Simulation summary

When tetragonal Li₂SrSiO₄ (lithium strontium orthosilicate) in No. 121 is calculated with r2SCAN meta-GGA, the total magnetic moment per formula unit is 0.00 μB.
We ran DFT-LDA on orthorhombic InLuV in No. 42 and found that its total magnetic moment per formula unit is 0.00 μB.
We ran LDA+SOC on MnFeAl3 in Cmcm (remark: another spin order may be lower) and found that its total magnetic moment per formula unit is 1.46 μB.
When β-manganese monoboride is calculated with DFT (PBEsol), the total magnetic moment per formula unit is 1.75 μB.